{"formula": "TiNi4SiO8", "sg": "No. 216", "xc": "PBE+U", "unit cell volume (56 atoms) [Å³]": 566.2}
{"formula": "In4GaBAs6", "sg": "Cm", "xc": "DFT (PBEsol)", "unit cell volume (Z = 2) [Å³]": 588.3, "volume per atom [Å³]": 24.51}
{"formula": "WZrN2", "sg": "No. 164", "xc": "SevenNet-0 (machine-learned potential)", "unit cell volume (Z = 1) [Å³]": 43.81}
{"formula": "Cu5Ni", "sg": "No. 12", "xc": "SevenNet-0 (machine-learned potential)", "unit cell volume [Å³]": 138.8, "number of atoms in the cell": 12}